1. SrCd3Al2 (P6/mmm, no. 191): r2SCAN+SOC E_form -0.13 eV/atom
2. cubic MnV2O4: LDA E_form -2.24 eV/atom
3. Ca8B3N8 (C2/m, no. 12): r²SCAN E_form -1.18 eV/atom
4. ScTi4Te8 (R-3m, no. 166): r2SCAN+rVV10 E_form -0.93 eV/atom